Simulation summary

r2SCAN predicts that Mg4CuIn in C2/c has an interband imaginary permittivity ε″ at 0.5 eV of 138, an interband imaginary permittivity ε″ at 0.75 eV of 79, an interband imaginary permittivity ε″ at 1 eV of 62, an interband imaginary permittivity ε″ at 1.25 eV of 43, an interband imaginary permittivity ε″ at 1.5 eV of 36 and an interband imaginary permittivity ε″ at 2 eV of 20. r²SCAN shifted to the HSE06 gap predicts that NaTlMg2Cl8 in P2/m has a n_∞ of 1.85, a high-frequency dielectric constant of 3.43, a n at 589 nm of 1.93, a long-wavelength birefringence of 0.066, a Δn(589 nm) of 0.088 and an Abbe's number of 12. r²SCAN+D3(BJ) predicts that Sc2CF2 in R-3m (ε_biax = +2.25% in the (0001) plane, all other strains zero) has a frequency of the lowest Γ-point optical mode (negative values denote imaginary frequencies) of 168.0 cm^-1. r2SCAN predicts that KBrO4 in Pnma has a K 3p electron count per atom (filled states) of 6.0, a K 3p-band center vs. VBM (occupied states) of -10.23 eV, a Br 4p electron count per atom (filled states) of 1.7, a Br 4p-band center vs. VBM (occupied states) of -5.91 eV, an O 2p electron count per atom (filled states) of 4.8 and an O 2p-band center vs. VBM (occupied states) of -1.78 eV. HSE06 predicts that NaNdGa4S8 in Fddd (remark: 4f levels left out) has a theoretical minimum direct band gap of 3.12 eV. r2SCAN predicts that Y3HfCo8 in R3m has a density of states at the Fermi level with spin-orbit coupling of 0.70 per eV per atom and a spin-orbit-corrected cohesive energy E_coh of 4.72 eV atom⁻¹. PBEsol gives keithconnite (Pd20Te7) a superconducting pairing gap of 0.096 meV, a London penetration depth λ_L of 100 nm, a coherence length of 400 nm, an electronic specific heat coefficient γ including electron-phonon enhancement of 46 mJ/(K² mol of formula units), a density of states at the Fermi level for both spins of 0.48 per eV per atom and a ħω_p of 2.4 eV. HSE06 gives LaPt2CuSi2 in P-3m1 a density of electronic states g(E) within roughly 0.2 eV on either side of the Fermi level of 0.393 states/eV per atom. PBEsol gives Sr2NiCuAs2 in P-6m2 a formation energy from the elements of -0.8 eV atom⁻¹. r²SCAN+U gives a neutral O vacancy in V4O7 in P-1 (site 2i at 0.4 0.53 0.85, O-rich) a change in total magnetic moment of 2 μ_B. r2SCAN gives Au5Sb in P4/mmm a first-neighbor distance r(Au–Au) of 2.80 angstrom and a shortest Au–Sb bond length of 2.91 angstrom. HSE06 predicts that Cd3Be3Se4Te2 in P3m1 has a theoretical lowest direct band-gap energy E_dir of 1.212 eV. r²SCAN+rVV10 gives amorphous Al62Lu38 oxide (remark: a learned potential made the glass) a mass density of 5.78 g/cm^3. r2SCAN predicts that FrNb(PO4)2 in C2/m has an electron effective mass m_e* along the b direction of 0.74 m_e, an electron effective mass m_e* along the a direction of 2.1 m_e and an effective electron mass along c* of 27 m_e. r²SCAN+rVV10 predicts that K2Ag2GeSe4 in Fddd has a band gap pressure coefficient of -18.5 meV/GPa, a theoretical band-gap deformation potential dE_g/d ln V of 0.50 eV, a theoretical dE_g^dir/d ln V of -0.13 eV and a bulk modulus −V(∂P/∂V) of 26.9 GPa. r2SCAN gives Ti4GaGe3Sb3Te in P-4m2 a shear elastic modulus of 51 GPa and a Young modulus of 120 GPa. r2SCAN predicts that Nb4MoMn in P4/mmm (remark: metallic, and in good metals electrons carry most of the heat) has a ratio of bulk to shear moduli (K/G) of 2.78, a compressional wave velocity of 5.86 km s⁻¹, a transverse speed of sound of 2.89 km s⁻¹, an average acoustic velocity of 3.24 km s⁻¹, a Debye temperature of 380 K and a minimal lattice thermal conductivity (k_min) of 1.0 W/mK. r2SCAN gives Ba3YTi2O9 in P-3m1 a magnetization of 0.055 T and a spin polarization P at the Fermi energy of -99 %. r2SCAN gives TaVMn4Ga2 in I4/mmm (remark: doubtful) a mean atomic volume of 14 Å3/atom. r2SCAN gives TiNb2Mo3 in Amm2 an electrical resistivity at 300 K of 17 μΩ cm. r2SCAN predicts that PrNiSb2 in P4/nmm has a CIE L* of 73, an a* (CIELAB colour) of 2, a CIELAB b* of -5 and a CIE 1976 a,b chroma of 5. r²SCAN+rVV10 gives C6H16GeI2P2 in P-1 a hole mass 13° off the ab-plane normal of 2.0 m_e, a m_h* at 16° from [110] of 8.6 m_e and a m_h* at 12° from [1−10] of 22 m_e. PET-OMat-S (machine-learned potential) gives SrSn2Te3 in P-3m1 a B_0 of 36 GPa. In experiments on SrSc2O4 (Pnma), the density is 4.59 g/cm³. r2SCAN gives SrSc2O4 in Cmcm a shear elastic modulus of 85.9 GPa, a Young modulus of 217 GPa, a Poisson's ratio σ of 0.27, a ρ of 4.56 g/cm^3, a bulk modulus −V(∂P/∂V) of 155 GPa and a universal anisotropic index of 0.26.